Calculated properties

1. RuYSi [Pnma]: r2SCAN meta-GGA enthalpy of formation -0.9 eV atom⁻¹
2. PdVTi2N [P4/mmm]: r2SCAN meta-GGA enthalpy of formation -1.0 eV atom⁻¹
3. NpHgAg2O6 [P-1]: r2SCAN meta-GGA enthalpy of formation -1.3 eV atom⁻¹
4. MgRhPt3 [Cmcm]: r2SCAN meta-GGA enthalpy of formation -0.4 eV atom⁻¹
5. α-PbO2-type GeO2: r2SCAN meta-GGA enthalpy of formation -1.8 eV atom⁻¹ [measured: GeO2 (phase not stated): formation enthalpy = -551 kJ/mol (298 K)]
6. ZnMgSrBaSi2 [Pmm2], 1 + 1 superlattice: r2SCAN meta-GGA enthalpy of formation -0.4 eV atom⁻¹
7. AlFe [Imma]: PET-OMat-S (machine-learned potential) enthalpy of formation -0.3 eV atom⁻¹ [measured: AlFe (B2, Pm-3m): formation enthalpy = -50 kJ/mol]
8. MnCr5N3 [Cm], no spin: r2SCAN meta-GGA enthalpy of formation -0.2 eV atom⁻¹